Calculated properties

According to r²SCAN, CaY<sub>2</sub>Pd<sub>4</sub>Ga<sub>2</sub> [No. 12] has an unscreened intraband plasma energy of 3.90 eV, a lowest unscreened intraband plasma energy over electric-field directions of 2.85 eV, a lowest plasmon frequency of 11.92 eV, a Q<sub>LSP</sub> (−ε′/ε″) at 633 nm of 0.73, a solar-weighted absorptance of an optically thick sample of 37 % and a T<sub>vis</sub> of a 10 nm film of 43 %.
According to r²SCAN, La<sub>2</sub>Au<sub>3</sub>Si [No. 69] has an unscreened intraband plasma energy of 3.07 eV, a lowest unscreened intraband plasma energy over electric-field directions of 2.58 eV, a lowest plasmon frequency of 12.28 eV, a Q<sub>LSP</sub> (−ε′/ε″) at 633 nm of 0.33, a solar-weighted absorptance of an optically thick sample of 43 % and a T<sub>vis</sub> of a 10 nm film of 35 %.
At the r²SCAN level, SrPtGe [No. 187] shows an unscreened intraband plasma energy of 5.43 eV, a lowest unscreened intraband plasma energy over electric-field directions of 2.92 eV, a lowest plasmon frequency of 12.60 eV, a Q<sub>LSP</sub> (−ε′/ε″) at 633 nm of 1.1 and a solar-weighted absorptance of an optically thick sample of 41 %.
At the r²SCAN level, TaNb<sub>2</sub>V [No. 123] shows an unscreened intraband plasma energy of 5.26 eV, a lowest unscreened intraband plasma energy over electric-field directions of 4.53 eV, a lowest plasmon frequency of 20.32 eV, a Q<sub>LSP</sub> (−ε′/ε″) at 633 nm of 0.11, a solar-weighted absorptance of an optically thick sample of 34 % and a T<sub>vis</sub> of a 10 nm film of 20 %.
According to r²SCAN, Sr2Pt2Cu [Immm] has an unscreened intraband plasma energy of 4.17 eV, a lowest unscreened intraband plasma energy over electric-field directions of 3.25 eV, a lowest plasmon frequency of 7.18 eV, a Q<sub>LSP</sub> (−ε′/ε″) at 633 nm of 0.07, a solar-weighted absorptance of an optically thick sample of 50 % and a T<sub>vis</sub> of a 10 nm film of 41 %.
According to r²SCAN, Y<sub>3</sub>RuIn<sub>3</sub>Si<sub>2</sub> [No. 189] has an unscreened intraband plasma energy of 2.33 eV, a lowest unscreened intraband plasma energy over electric-field directions of 2.17 eV, a lowest plasmon frequency of 13.78 eV, a solar-weighted absorptance of an optically thick sample of 51 %, a T<sub>vis</sub> of a 10 nm film of 23 % and a width of the hyperbolic region of 0.00 eV.
At the r²SCAN level, Mg<sub>2</sub>Hf<sub>3</sub>Zn<sub>2</sub> [No. 65] shows an unscreened intraband plasma energy of 3.56 eV, a lowest unscreened intraband plasma energy over electric-field directions of 2.69 eV, a lowest plasmon frequency of 14.53 eV, a Q<sub>LSP</sub> (−ε′/ε″) at 633 nm of 0.31, a solar-weighted absorptance of an optically thick sample of 33 % and a T<sub>vis</sub> of a 10 nm film of 16 %.
At the r²SCAN level, HfPd<sub>7</sub>P<sub>2</sub> [No. 139] shows an unscreened intraband plasma energy of 3.89 eV, a lowest unscreened intraband plasma energy over electric-field directions of 2.96 eV, a solar-weighted absorptance of an optically thick sample of 46 %, a T<sub>vis</sub> of a 10 nm film of 19 %, a width of the hyperbolic region of 0.00 eV and an average interband contribution to Im(ε) in the 800–2500 nm range of 18.
At the r²SCAN level, La<sub>3</sub>RhAg [No. 63] shows an unscreened intraband plasma energy of 2.69 eV, a lowest unscreened intraband plasma energy over electric-field directions of 2.18 eV, a lowest plasmon frequency of 9.93 eV, a Q<sub>LSP</sub> (−ε′/ε″) at 633 nm of 0.29, a solar-weighted absorptance of an optically thick sample of 41 % and a T<sub>vis</sub> of a 10 nm film of 32 %.
At the r²SCAN level, SmBCO (Ba$_{2}$Cu$_{3}$O$_{7}$Sm) shows an unscreened intraband plasma energy of 2.18 eV, a lowest unscreened intraband plasma energy over electric-field directions of 0.49 eV, a lowest plasmon frequency of 20.77 eV, a solar-weighted absorptance of an optically thick sample of 71 %, a T<sub>vis</sub> of a 10 nm film of 69 % and a width of the hyperbolic region of 0.20 eV.
At the r²SCAN level, ZrPt2 [Pnma] shows an unscreened intraband plasma energy of 2.25 eV, a lowest unscreened intraband plasma energy over electric-field directions of 2.18 eV, a lowest plasmon frequency of 13.04 eV, a solar-weighted absorptance of an optically thick sample of 45 %, a T<sub>vis</sub> of a 10 nm film of 22 % and a width of the hyperbolic region of 0.00 eV.
At the r²SCAN level, Hf<sub>3</sub>Nb<sub>2</sub>Ga<sub>3</sub> [No. 193] shows an unscreened intraband plasma energy of 2.52 eV, a lowest unscreened intraband plasma energy over electric-field directions of 2.18 eV, a lowest plasmon frequency of 18.33 eV, a solar-weighted absorptance of an optically thick sample of 45 %, a T<sub>vis</sub> of a 10 nm film of 19 % and a width of the hyperbolic region of 0.00 eV.
At the r²SCAN level, LaPt<sub>2</sub>Ga<sub>3</sub> [No. 63] shows an unscreened intraband plasma energy of 3.54 eV, a lowest unscreened intraband plasma energy over electric-field directions of 2.87 eV, a lowest plasmon frequency of 13.46 eV, a Q<sub>LSP</sub> (−ε′/ε″) at 633 nm of 0.09, a solar-weighted absorptance of an optically thick sample of 45 % and a T<sub>vis</sub> of a 10 nm film of 25 %.
At the r²SCAN level, Sr<sub>2</sub>Cu<sub>4</sub>AgAs<sub>3</sub> [No. 115] shows an unscreened intraband plasma energy of 3.27 eV, a lowest unscreened intraband plasma energy over electric-field directions of 1.68 eV, a lowest plasmon frequency of 13.68 eV, a solar-weighted absorptance of an optically thick sample of 55 %, a T<sub>vis</sub> of a 10 nm film of 36 % and a width of the hyperbolic region of 0.17 eV.
According to r²SCAN, Mg<sub>3</sub>Pt<sub>4</sub>Cu [No. 123] has an unscreened intraband plasma energy of 6.17 eV, a lowest unscreened intraband plasma energy over electric-field directions of 6.04 eV, a Q<sub>LSP</sub> (−ε′/ε″) at 633 nm of 0.25, a solar-weighted absorptance of an optically thick sample of 33 %, a T<sub>vis</sub> of a 10 nm film of 25 % and a width of the hyperbolic region of 0.00 eV.
According to r²SCAN, Ti<sub>3</sub>WRh<sub>2</sub> [No. 123] has an unscreened intraband plasma energy of 4.13 eV, a lowest unscreened intraband plasma energy over electric-field directions of 3.16 eV, a lowest plasmon frequency of 12.21 eV, a Q<sub>LSP</sub> (−ε′/ε″) at 633 nm of 0.15, a solar-weighted absorptance of an optically thick sample of 39 % and a T<sub>vis</sub> of a 10 nm film of 19 %.
According to r²SCAN, Y<sub>2</sub>Pt<sub>6</sub>Ge [No. 164] has an unscreened intraband plasma energy of 3.75 eV, a lowest unscreened intraband plasma energy over electric-field directions of 3.52 eV, a lowest plasmon frequency of 12.16 eV, a solar-weighted absorptance of an optically thick sample of 42 %, a T<sub>vis</sub> of a 10 nm film of 22 % and a width of the hyperbolic region of 0.00 eV.
At the r²SCAN level, YPd<sub>2</sub>Zn<sub>3</sub> [No. 191] shows an unscreened intraband plasma energy of 6.20 eV, a lowest unscreened intraband plasma energy over electric-field directions of 5.57 eV, a lowest plasmon frequency of 12.02 eV, a Q<sub>LSP</sub> (−ε′/ε″) at 633 nm of 1.3, a solar-weighted absorptance of an optically thick sample of 30 % and a T<sub>vis</sub> of a 10 nm film of 48 %.
At the r²SCAN level, LaMg<sub>2</sub>Ga<sub>6</sub> [No. 71] shows an unscreened intraband plasma energy of 3.67 eV, a lowest unscreened intraband plasma energy over electric-field directions of 3.29 eV, a lowest plasmon frequency of 13.10 eV, a solar-weighted absorptance of an optically thick sample of 39 %, a T<sub>vis</sub> of a 10 nm film of 13 % and a width of the hyperbolic region of 0.00 eV.
According to r²SCAN+rVV10, Sr2ZnAl [R3m] has an unscreened intraband plasma energy of 3.52 eV, a lowest unscreened intraband plasma energy over electric-field directions of 3.40 eV, a lowest plasmon frequency of 9.84 eV, a Q<sub>LSP</sub> (−ε′/ε″) at 633 nm of 1.0, a solar-weighted absorptance of an optically thick sample of 38 % and a T<sub>vis</sub> of a 10 nm film of 52 %.
At the r²SCAN+rVV10 level, Sr<sub>2</sub>Rh<sub>2</sub>Br [No. 194] shows an unscreened intraband plasma energy of 2.16 eV, a lowest unscreened intraband plasma energy over electric-field directions of 0.36 eV, a lowest plasmon frequency of 9.25 eV, a solar-weighted absorptance of an optically thick sample of 60 %, a T<sub>vis</sub> of a 10 nm film of 43 % and a width of the hyperbolic region of 0.00 eV.
According to r²SCAN, TaAl<sub>5</sub> [No. 182] has an unscreened intraband plasma energy of 3.85 eV, a lowest unscreened intraband plasma energy over electric-field directions of 3.70 eV, a lowest plasmon frequency of 17.57 eV, a solar-weighted absorptance of an optically thick sample of 41 %, a T<sub>vis</sub> of a 10 nm film of 15 % and a width of the hyperbolic region of 0.00 eV.
At the r²SCAN level, Sc<sub>4</sub>TiPt<sub>5</sub> [No. 123] shows an unscreened intraband plasma energy of 5.53 eV, a lowest unscreened intraband plasma energy over electric-field directions of 3.70 eV, a lowest plasmon frequency of 12.09 eV, a Q<sub>LSP</sub> (−ε′/ε″) at 633 nm of 0.93, a solar-weighted absorptance of an optically thick sample of 35 % and a T<sub>vis</sub> of a 10 nm film of 55 %.
At the r²SCAN level, La<sub>2</sub>Ni<sub>3</sub>ZnSn<sub>4</sub> [No. 115] shows an unscreened intraband plasma energy of 4.33 eV, a lowest unscreened intraband plasma energy over electric-field directions of 3.39 eV, a lowest plasmon frequency of 13.73 eV, a solar-weighted absorptance of an optically thick sample of 47 %, a T<sub>vis</sub> of a 10 nm film of 30 % and a width of the hyperbolic region of 0.00 eV.
According to r²SCAN, HfTa<sub>2</sub>Nb<sub>3</sub> [No. 123] has an unscreened intraband plasma energy of 6.54 eV, a lowest unscreened intraband plasma energy over electric-field directions of 4.83 eV, a lowest plasmon frequency of 13.47 eV, a Q<sub>LSP</sub> (−ε′/ε″) at 633 nm of 0.60, a solar-weighted absorptance of an optically thick sample of 31 % and a T<sub>vis</sub> of a 10 nm film of 35 %.
According to r²SCAN, MgSc2S3 [P-3m1] has an unscreened intraband plasma energy of 3.19 eV, a lowest unscreened intraband plasma energy over electric-field directions of 1.03 eV, a lowest plasmon frequency of 2.47 eV, a transparency bandwidth above the plasmon resonance of 0.00 eV and a solar-weighted absorptance of an optically thick sample of 51 %.
According to r²SCAN, Rh<sub>4</sub>Si<sub>3</sub>Sb [No. 6] has an unscreened intraband plasma energy of 3.44 eV, a lowest unscreened intraband plasma energy over electric-field directions of 1.67 eV, a lowest plasmon frequency of 20.01 eV, a solar-weighted absorptance of an optically thick sample of 53 %, a T<sub>vis</sub> of a 10 nm film of 21 % and a width of the hyperbolic region of 0.46 eV.
At the r²SCAN+rVV10 level, Sn<sub>2</sub>SbSe<sub>3</sub> [No. 71] shows an unscreened intraband plasma energy of 4.49 eV, a lowest unscreened intraband plasma energy over electric-field directions of 3.05 eV, a lowest plasmon frequency of 15.94 eV, a solar-weighted absorptance of an optically thick sample of 34 %, a T<sub>vis</sub> of a 10 nm film of 10 % and a width of the hyperbolic region of 0.00 eV.
According to r²SCAN, Ca<sub>3</sub>In<sub>2</sub>Sn<sub>3</sub> [No. 63] has an unscreened intraband plasma energy of 2.45 eV, a lowest unscreened intraband plasma energy over electric-field directions of 2.19 eV, a lowest plasmon frequency of 11.98 eV, a solar-weighted absorptance of an optically thick sample of 43 %, a T<sub>vis</sub> of a 10 nm film of 17 % and a width of the hyperbolic region of 0.00 eV.
At the r²SCAN level, YAu4Zn2Al [R-3m] shows an unscreened intraband plasma energy of 6.33 eV, a lowest unscreened intraband plasma energy over electric-field directions of 5.29 eV, a lowest plasmon frequency of 11.90 eV, a Q<sub>LSP</sub> (−ε′/ε″) at 633 nm of 0.78, a solar-weighted absorptance of an optically thick sample of 26 % and a T<sub>vis</sub> of a 10 nm film of 24 %.
At the r²SCAN level, PdAu<sub>5</sub>In<sub>2</sub> [No. 55] shows an unscreened intraband plasma energy of 6.86 eV, a Q<sub>LSP</sub> (−ε′/ε″) at 633 nm of 0.59, a solar-weighted absorptance of an optically thick sample of 28 %, a T<sub>vis</sub> of a 10 nm film of 32 %, a width of the hyperbolic region of 0.00 eV and an average interband contribution to Im(ε) in the 800–2500 nm range of 17.
According to r²SCAN, BaHg<sub>2</sub> [No. 191] has an unscreened intraband plasma energy of 4.15 eV, a lowest unscreened intraband plasma energy over electric-field directions of 4.01 eV, a lowest plasmon frequency of 6.44 eV, a Q<sub>LSP</sub> (−ε′/ε″) at 633 nm of 0.61, a solar-weighted absorptance of an optically thick sample of 40 % and a T<sub>vis</sub> of a 10 nm film of 43 %.